Calculated properties

Task: estimate the DFT (r2SCAN) result for Hf2Ti2NbC5 (Imm2).
Answer: cell volume V (20 atoms) 226.8 Å³ and volume per atom 11.34 Å³

Q: What does DFT (r2SCAN) give for MgGeTeO6 (P312)?
A: The volume of the unit cell (9 atoms) is 88.83 Å³.

Task: estimate the optPBE-vdW result for Fe2AgAl3 (P4/mmm).
Answer: volume of the unit cell 81.06 Å³ and number of atoms in the cell 6

Q: What does r²SCAN+D3(BJ) give for BiSbS3 (Pmn21)?
A: The unit cell volume (Z = 4) is 497.8 Å³.

Task: estimate the DFT-PBEsol result for MgCu3O4 (Amm2).
Answer: unit cell volume 189.7 Å³ and number of formula units Z 2

Task: estimate the PET-OMat-S (machine-learned potential) result for MnScAlS2Se2 (P1).
Answer: unit cell volume (7 atoms) 182.3 Å³

Task: estimate the DFT (r2SCAN) result for MgPdAl2 (Cmcm).
Answer: unit cell volume 274.1 Å³ and number of atoms in the cell 16

Q: What does MACE-MPA-0 (machine-learned potential) give for HfTiN (Cmmm)?
A: The volume of the unit cell (Z = 4) is 167.5 Å³.

Task: estimate the DFT (r2SCAN) result for ScMgIn (P-62m).
Answer: unit cell volume 205.4 Å³ and number of atoms in the cell 9

Task: estimate the PET-OMat-S (machine-learned potential) result for PtNiGeSi (P21/m).
Answer: unit-cell volume 117.2 Å³ and number of atoms in the cell 8

Task: estimate the r²SCAN+rVV10 result for Rb3SI (Pnma).
Answer: cell volume V (Z = 4) 840.0 Å³

Task: estimate the PET-OMat-S (machine-learned potential) result for MgNi2In (P4/mmm).
Answer: unit cell volume (4 atoms) 58.96 Å³

Q: What does PET-OMAD-S (machine-learned potential) give for AgGa2Al3 (C2/m)?
A: The volume of the unit cell is 396.3 Å³ and the number of formula units Z is 4.

Q: What does DFT (r2SCAN) give for β-strontium aluminate (P6322)?
A: The volume of the unit cell (14 atoms) is 195.6 Å³.

Q: What does DFT (r2SCAN) give for Y2Au2In3 (C2/m)?
A: The unit cell volume is 325.5 Å³ and the number of atoms in the cell is 14.

Task: estimate the r²SCAN+rVV10 result for Sr2PrY2As4Br (R-3m).
Answer: cell volume (hexagonal axes) 839.4 Å³ and number of formula units Z 3

Task: estimate the r²SCAN+rVV10 result for SrMnO2 (P3121).
Answer: unit cell volume 178.9 Å³, number of formula units Z 3 and volume per atom 14.91 Å³

Task: estimate the SevenNet-l3i5 (machine-learned potential) result for Er2BiTe (R-3m).
Answer: volume of the conventional unit cell (hexagonal axes) 358.4 Å³ and number of atoms in the cell 12

Task: estimate the CHGNet 0.3.0 (machine-learned potential) result for VO2F (vanadium dioxyfluoride) (P4/mmm).
Answer: unit cell volume 52.43 Å³, number of atoms in the cell 4 and volume per atom 13.11 Å³

Q: What does vdW-DF3-opt2 give for Mo2CSi (Pmn21)?
A: The unit-cell volume (8 atoms) is 102.7 Å³.

Task: estimate the r²SCAN+rVV10 result for NaMgSb (P4/nmm).
Answer: cell volume V 161.6 Å³ and number of formula units Z 2

Q: What does DFT (r2SCAN) give for TiZn (P4/nmm)?
A: The volume of the conventional unit cell (4 atoms) is 61.63 Å³.

Task: estimate the PET-OMat-S (machine-learned potential) result for Sr2Mg2Au2SiGe3 (C2).
Answer: volume of the unit cell (20 atoms) 437.2 Å³

Task: estimate the r²SCAN+rVV10 result for NaCeTe2 (R-3m).
Answer: unit cell volume (hexagonal axes, 12 atoms) 402.4 Å³